crystal; space group; method; result
Cd₂MgS₃; P3̄m1, No. 164; LDA; "volume of the unit cell 110.1 Å³; number of formula units Z 1"
Re₂ZrHfSi₂; P6̄2m, No. 189; PBE; "cell volume 288.4 Å³; number of atoms in the cell 18"
Ga₂InPAs₂; P3m1, No. 156; PBE; "conventional cell volume (Z = 1) 147.9 Å³; volume per atom 24.65 Å³"
ScKO₂; R3̄m, No. 166; BLYP; "cell volume V (hexagonal axes) 173.2 Å³; number of atoms in the cell 12; volume per atom 14.44 Å³"
Cs2KNaAu2As2; Pm; r2SCAN; "volume of the conventional unit cell 267.4 Å³; number of atoms in the cell 8; volume per atom 33.42 Å³"
Bi₂Mg; I4/mmm, No. 139; optB86b-vdW; "unit cell volume 169.9 Å³; number of atoms in the cell 6"
LiB26N26; P-1; r2SCAN+D4; "volume of the unit cell 463.2 Å³; number of atoms in the cell 53"
Ga₂AuRh₂; P4/mbm, No. 127; r2SCAN; "volume of the unit cell 147.6 Å³; number of atoms in the cell 10"
AlIn₂N₂As; P3m1, No. 156; PBE+D4; "unit cell volume 103.4 Å³; number of formula units Z 1"
beta-As2Te3; R-3m; rev-vdW-DF2; "cell volume (hexagonal axes) 421.2 Å³; number of atoms in the cell 15; volume per atom 28.08 Å³"
In5P2As2Sb; C2; GFN1-xTB (tight binding); "unit cell volume 568.4 Å³; number of formula units Z 2"
CuSr₂Ba; R3̄m, No. 166; SevenNet-l3i5 (machine-learned potential); "volume of the conventional unit cell (hexagonal axes) 556.4 Å³; number of formula units Z 3"